DFT results

When MoCoSi (P2₁/m) is calculated with r2SCAN meta-GGA, the magnetic moment is 0.00 μB/formula unit. When Fe3Si (Fm-3m) is calculated with HSE06 hybrid DFT, the net moment per formula unit is 8.27 μB.